Calculations on ordered Hf$_{0.5}$Zr$_{2.5}$Zn$_2$ (P4/mmm, no. 123) with r2SCAN yield a nearest neighbours (Zr–Zn) of 2.87 Å and a nearest neighbours (Hf–Zr) of 3.14 Å.
With r2SCAN, we obtain for Cu2MgSiS4 (Pmn21) a nearest neighbours (Si–S) of 2.14 Å, a nearest neighbours (Cu–S) of 2.29 Å and a nearest neighbours (Mg–S) of 2.44 Å.
With r2SCAN, we obtain for HfZrCTe (P-6m2) a nearest neighbours (Hf–C) of 2.32 Å, a nearest neighbours (Zr–C) of 2.38 Å, a nearest neighbours (Hf–Te) of 2.95 Å and a nearest neighbours (Zr–Te) of 2.97 Å.
With r2SCAN, we obtain for Y$_8$As$_3$NSe$_4$ (R$\bar{3}$m, no. 166) a nearest neighbours (Y–N) of 2.59 Å, a nearest neighbours (Y–As) of 2.80 Å and a nearest neighbours (Y–Se) of 2.89 Å.
With r2SCAN, we obtain for NiIrF$_6$ (P$\bar{3}$1c, no. 163) a nearest neighbours (Ir–F) of 1.95 Å and a nearest neighbours (Ni–F) of 1.99 Å.
With r2SCAN+U, we obtain for LuCrO3 (Pnma) a nearest neighbours (Cr–O) of 1.98 Å and a nearest neighbours (Lu–O) of 2.17 Å.
Calculations on RbKSiTeS$_2$ (C2/m, no. 12) with r2SCAN+rVV10 yield a nearest neighbours (Si–S) of 2.07 Å, a nearest neighbours (Si–Te) of 2.46 Å, a nearest neighbours (K–S) of 3.19 Å and a nearest neighbours (Rb–S) of 3.32 Å.
With r2SCAN, we obtain for Ta$_2$Nb$_5$Ru (Pbam, no. 55) a nearest neighbours (Ta–Ru) of 2.76 Å and a nearest neighbours (Nb–Nb) of 2.81 Å.
Calculations on BaAu$_2$GaGe (P4/nmm, no. 129) with r2SCAN yield a nearest neighbours (Au–Ga) of 2.65 Å, a nearest neighbours (Au–Ge) of 2.66 Å and a nearest neighbours (Ba–Ge) of 3.50 Å.
Calculations on Rb$_2$CeCuCl$_8$ (P$\bar{1}$, no. 2) with r2SCAN+U+rVV10 yield a nearest neighbours (Cu–Cl) of 2.21 Å, a nearest neighbours (Ce–Cl) of 2.59 Å and a nearest neighbours (Rb–Cl) of 3.20 Å.
Calculations on RhPt2Zn3 (P4/mmm) with r2SCAN yield a nearest neighbours (Rh–Zn) of 2.57 Å and a nearest neighbours (Pt–Zn) of 2.63 Å.
Calculations on TlHgVCl$_4$ (P2$_1$/m, no. 11) with r2SCAN+U+rVV10 yield a nearest neighbours (V–Cl) of 2.22 Å and a nearest neighbours (Tl–Hg) of 3.22 Å.
With r2SCAN+rVV10, we obtain for BaGaAlSe$_4$ (P4/nbm, no. 125) a nearest neighbours (Al–Se) of 2.40 Å, a nearest neighbours (Ga–Se) of 2.42 Å and a nearest neighbours (Ba–Se) of 3.38 Å.
With r2SCAN, we obtain for MgNiRuP2 (I-4m2, no. 119) a nearest neighbours (P–P) of 2.18 Å, a nearest neighbours (Ni–P) of 2.29 Å, a nearest neighbours (Ru–P) of 2.29 Å and a nearest neighbours (Mg–P) of 2.96 Å.
With r2SCAN+U, we obtain for CeTi$_2$O$_5$ (P$\bar{1}$, no. 2) a nearest neighbours (Ti–O) of 1.74 Å and a nearest neighbours (Ce–O) of 2.43 Å.
With r2SCAN, we obtain for Ce$_3$PrPm$_2$N$_6$ (C2/m, no. 12) a nearest neighbours (Ce–N) of 2.48 Å, a nearest neighbours (Pm–N) of 2.57 Å and a nearest neighbours (Pr–N) of 2.61 Å.